Calculated properties

B$_2$TaTi (Amm2) / r2SCAN / electron occupation of the 3d subshell per titanium atom 2.8 / centroid of the occupied Ti 3d PDOS (E$_F$ = 0) -2.00 eV / electron occupation of the 5d subshell per tantalum atom 3.9 / centroid of the occupied Ta 5d PDOS (E$_F$ = 0) -2.76 eV / electron occupation of the 2p subshell per boron atom 2.6 / centroid of the occupied B 2p PDOS (E$_F$ = 0) -3.94 eV
Cd$_2$SSe$_4$Zn$_3$ (R3m), (11$\bar{2}$0) plane strained biaxially by -3% / HSE06 / minimum optical phonon frequency ω$_{min}$ at the Γ point (imaginary modes negative) 27.34 cm-1